Computed values

RbCrGeS<sub>3</sub> (P2<sub>1</sub>/m) by HSE06 -> theoretical E<sub>gap</sub> 1.4 eV
SrHfN2 (P4/nmm) by HSE06 -> theoretical E<sub>gap</sub> 2.6 eV
MgS2 (Pnnm), on the lattice of MgSe2 by HSE06 -> theoretical E<sub>gap</sub> 2.6 eV
Ba<sub>8</sub>Mg<sub>2</sub>In (C2/m) by r2SCAN -> theoretical E<sub>gap</sub> 0.0 eV
Ba<sub>2</sub>GeSbAs (P2<sub>1</sub>/m) by HSE06 -> theoretical E<sub>gap</sub> 0.0 eV
RaCdOSe (P6<sub>3</sub>mc) by HSE06 -> theoretical E<sub>gap</sub> 2.4 eV
Ca<sub>3</sub>Au<sub>2</sub>Ge<sub>3</sub> (Cmcm) by HSE06 -> theoretical E<sub>gap</sub> 0.0 eV
La8CoMn7O24 (Pm-3m) by HSE06 -> theoretical E<sub>gap</sub> 0.0 eV